Calculated properties

hexagonal palladium monotelluride / PBEsol / unit cell volume (4 atoms): 84.07 Å³ / volume per atom: 21.02 Å³
ordered Sn₀.₂₅Si₀.₇₅ in Pmm2 / LDA / unit cell volume (8 atoms): 179.5 Å³
Ba5ZnCd5 in Amm2 / r2SCAN / unit cell volume: 781.3 Å³ / number of formula units Z: 2
InGa₂AlP₄ in P4̄2m / GFN1-xTB (tight binding) / unit cell volume: 182.9 Å³ / number of formula units Z: 1
ordered Mg₀.₇₅Zn₀.₂₅O in P4/nmm / PET-OMAD-S (machine-learned potential) / unit cell volume (16 atoms): 151.5 Å³
BaBi4O6Br2 in I4/mmm / rVV10 / unit cell volume (Z = 2): 532.4 Å³
La₅Re₂O₁₂ in Cmmm / r2SCAN / unit cell volume (38 atoms): 583.3 Å³ / volume per atom: 15.35 Å³
CaAsP₂ in P1̄ / HSE06 / unit cell volume: 169.5 Å³ / number of formula units Z: 2 / volume per atom: 21.19 Å³
Cd₂AsAt in I4̄2d / PET-MAD-S 1.6+D3(BJ) (machine-learned potential) / unit cell volume: 548.5 Å³ / number of atoms in the cell: 16 / volume per atom: 34.28 Å³
ScAlN₂ in C2/m / HSE06 / unit cell volume: 183.8 Å³ / number of formula units Z: 4
Hf₂CN in Fd3̄m / PBEsol / unit cell volume: 754.5 Å³ / number of formula units Z: 16
MnZr₄N₅ in I4/m / r2SCAN / unit cell volume (Z = 2): 236.8 Å³ / volume per atom: 11.84 Å³
mercuric sulfate (HgSO₄) in Pmn2₁ / HSE06 / unit cell volume (12 atoms): 158.0 Å³ / volume per atom: 13.17 Å³
CoAg in P6̄m2 / PET-OMat-S (machine-learned potential) / unit cell volume (Z = 1): 29.10 Å³ / volume per atom: 14.55 Å³
CaMg₂P₂ in P3̄m1 / HSE06 / unit cell volume (5 atoms): 107.7 Å³ / volume per atom: 21.54 Å³
zeta′-Ag₂Ga / HSE06 / unit cell volume (Z = 3): 153.8 Å³
YAuTe2 in R-3m / PBEsol / unit cell volume (hexagonal axes, Z = 3): 433.5 Å³
Co₂Ni₃Rh in C2/m / r2SCAN / unit cell volume: 270.5 Å³ / number of formula units Z: 4
Ag2HgGeTe4 in I-4 / r2SCAN+D3(BJ)+SOC / unit cell volume: 506.7 Å³ / number of formula units Z: 2
Ta₆Pd₇ in R3̄m / PBEsol / unit cell volume (hexagonal axes): 622.3 Å³ / number of atoms in the cell: 39
Fe₃O₂(O₂)₃ in R3̄m / r2SCAN+U / unit cell volume (hexagonal axes): 357.4 Å³ / number of formula units Z: 3
D022 TaGa₃ / PBE / unit cell volume: 128.6 Å³ / number of atoms in the cell: 8
Li2SrSn in P63mc / HSE06 / unit cell volume (8 atoms): 219.3 Å³
K₇Sr₂Te₃ in P3̄m1 / r2SCAN+rVV10 / unit cell volume: 688.8 Å³ / number of formula units Z: 1